DFT results

| Formula | Space group | Case | Theory | Remark | Result |
|---|---|---|---|---|---|
| Sr2Mg7 | R-3m | - | r2SCAN meta-GGA | - | mass per unit volume 2.19 g/cc; decomposition energy ΔE_d (compound minus competing phases) 14 meV atom⁻¹; cohesion energy 1.80 eV atom⁻¹; density of states at the Fermi level 0.55 per eV per atom |
| Pt3Cu4Ag | Pmmm | - | r2SCAN meta-GGA | - | mass per unit volume 14.35 g/cc; cohesion energy 4.50 eV atom⁻¹; density of states at the Fermi level 0.44 per eV per atom |
| RbPbInCl4 | I4mm | - | r2SCAN+rVV10 | - | energy above the hull (EAH) 127 meV atom⁻¹; cohesion energy 3.17 eV atom⁻¹; mass per unit volume 3.64 g/cc; DFT+SOC formation energy -1.430 eV atom⁻¹ |
| KLuBeF6 | P21/m | - | r2SCAN meta-GGA | - | potassium electric field gradient (V_zz) 0.70 ×10²¹ V/m²; (V_xx − V_yy)/V_zz at the K site 0.78; magnitude of C_Q(K) 1.02 MHz; highest ν_NQR(K) 0.561 MHz; lutetium electric field gradient (V_zz) 9.12 ×10²¹ V/m²; (V_xx − V_yy)/V_zz at the Lu site 0.81 |
| NdMgAsO | P4/nmm | - | r2SCAN+rVV10 | - | shear modulus 41 GPa; Young's modulus E 103 GPa |
| MgZnO2 | Pna21 | Zn 2p core level, reference: zinc, in space group 194 | r2SCAN meta-GGA | - | binding energy E_B (E_VBM = 0) 1019.50 eV; core-level shift -2.30 eV; initial-state core-level shift -4.55 eV; relaxation contribution to the binding energy shift 2.25 eV |
| Sc2Hf3TiN6 | C2/m | - | r2SCAN meta-GGA | - | bulk modulus B_0 250 GPa |
| HfMnGa | I4mm | - | PET-OMat-S (machine-learned potential) | without LO-TO splitting | highest Γ-point phonon frequency 239 cm-1 |
| Ti2RuNi2Pt5 | P4/mmm | cell parameters taken from Ti2RuNi2Al5 | r2SCAN meta-GGA | - | near-Fermi-level density of states (DOS, window half-width ≈ 0.2 eV) 1.290 states/eV per atom |
| CsVO2(SO4) | Pbcm | - | r2SCAN meta-GGA | - | heat of formation -2.1 eV atom⁻¹ |
| Y9In3N2 | P-3m1 | - | r2SCAN meta-GGA | the magnetic order is undecided | maximum magnetic moment on an individual atom 0.08 μB; spontaneous magnetization 0.06 T; abs((N_↑ − N_↓)/(N_↑ + N_↓)) at E_F 30 % |
| CaAgScSe3 | P21/m | - | r2SCAN meta-GGA | - | energy above the hull (EAH) 50 meV atom⁻¹; cohesion energy 4.34 eV atom⁻¹; mass per unit volume 5.17 g/cc |